DFT (PBEsol) predicts that ScTi<sub>9</sub>N<sub>9</sub> [No. 2] has a shear modulus of 173 GPa and a Young's modulus of 425 GPa. r2SCAN+rVV10 predicts that ordered W<sub>0.5</sub>Mo<sub>0.5</sub>Se<sub>1.5</sub>S<sub>0.5</sub> [No. 156] (at 300 K) has a median speed (heat carriers along the worst direction) of 1.4 km/s and a median lifetime (heat carriers along the worst direction) of 150 ps. r2SCAN meta-GGA predicts that Rh<sub>3</sub>BSb [No. 2] has a mean Bader basin volume (Rh) of 15.5 Å³, a mean Bader basin volume (B) of 6.5 Å³ and a mean Bader basin volume (Sb) of 17.1 Å³. r2SCAN meta-GGA gives RbPtO6Cl [P312] (+1% uniaxial strain along [0001]) a lattice constant a of 4.893 Å, a lattice constant c of 6.411 Å, a density of 5.147 g/cm³, a mean distance to the nearest neighbour of 1.870 Å, a shortest distance from Pt to its first shell of neighbours of 1.985 Å and a longest distance from Pt to its first shell of neighbours of 1.985 Å. r2SCAN meta-GGA predicts that La<sub>5</sub>Pd<sub>2</sub>Ge<sub>5</sub> [No. 12] has an absorption of a small sphere in water (400 to 700 nm) of 15 μm²/μm³ and an absorption of a small sphere in water (700 to 1350 nm) of 5.8 μm²/μm³. r2SCAN meta-GGA gives Zr<sub>4</sub>IrPd<sub>3</sub> [No. 6] an elastic constant (C11) of 205 GPa, an elastic constant (C12) of 148 GPa, an elastic constant (C13) of 138 GPa, an elastic constant (C22) of 225 GPa, an elastic constant (C23) of 128 GPa and an elastic constant (C33) of 154 GPa. r2SCAN meta-GGA gives Ga<sub>2</sub>GeTe [No. 122] a theoretical band gap of 0.69 eV. HSEsol gives the (10-10) SnHgS<sub>2</sub> surface [No. 164] (12.6 Å film) a theoretical smallest direct gap of 1.034 eV. DFT-LDA gives L12 ZrPt<sub>3</sub> (-0.75% biaxial strain in the (001) plane) a lowest optical phonon at the zone centre (negative if imaginary) of 122.1 cm⁻¹. the study of adsorption in HSE06+D4 (starting from r2SCAN's structures) gives the (001) surface of HfPt2Zn [Pmmn] an adsorption energy of CO by HSE06+D4 of -1.20 eV. DFT-LDA predicts that the (11-20) HgGeS surface [No. 156] (10.7 Å film) has a surface ionization energy of 5.51 eV. HSE06 hybrid DFT gives ZrTiS6 [Pm] an electronic permittivity of 7.57, a refractive index of 2.75, a birefringence of 0.691, a reflectance below the gap of 0.218 and an electronic polarisability of 25.9 Å³ per formula unit. r2SCAN shifted to the HSE06 gap gives Y<sub>2</sub>CuGe<sub>4</sub>O<sub>12</sub> [No. 2] an onset of direct absorption at 1 per μm of 5.35 eV, a theoretical onset above band gap of 1.04 eV, an onset of direct absorption at 10 per μm of 5.88 eV, a direct absorption at 589 nm of 0.00 per μm and an efficiency of an ideal solar cell 0.5 μm thick by direct absorption of 0.0 %. r2SCAN with spin–orbit coupling predicts that HfZrTiNi<sub>3</sub>PdAs<sub>4</sub> [No. 6] (remark: The undoped crystal's own electrons and holes change the coefficient by 10 μV/K or more up to 10²⁰ per cm³ at 300 K, up to 10²¹ at 600 K and up to 10²¹ at 900 K, and the second set's often at heavier doping and lower temperature too. Those values, of which some even have their sign reversed, hang on the overlap, and on giving electrons and holes the same relaxation time. r2SCAN can close a real gap. HSE06 gives these bands no gap) has a undoped conductivity over relaxation time (300 K) of 14 ×10¹⁸ per Ω m s, a undoped conductivity over relaxation time (600 K) of 18 ×10¹⁸ per Ω m s and a undoped conductivity over relaxation time (900 K) of 23 ×10¹⁸ per Ω m s. r2SCAN meta-GGA predicts that a Nb<sub>3</sub>Rh contact on N-terminated diamond(001) has an interface energy of 2.47 J/m². r2SCAN with spin–orbit coupling predicts that AsTeSe<sub>2</sub> [No. 1] (remark: The undoped crystal's own electrons and holes change the coefficient by 10 μV/K or more up to 10¹⁸ per cm³ at 900 K, and the second set's often at heavier doping and lower temperature too. Those values hang on the gap, and on giving electrons and holes the same relaxation time. r2SCAN usually makes a gap too narrow. HSE06 gives these bands a gap of 1.35 eV) has a undoped Seebeck coefficient (best conducting, 600 K) of -625 μV/K, a undoped Seebeck coefficient (best conducting, 900 K) of -452 μV/K, a undoped Seebeck coefficient (second, 600 K) of 384 μV/K, a undoped Seebeck coefficient (second, 900 K) of 225 μV/K, a undoped Seebeck coefficient (third, 600 K) of 298 μV/K and a undoped Seebeck coefficient (third, 900 K) of 142 μV/K.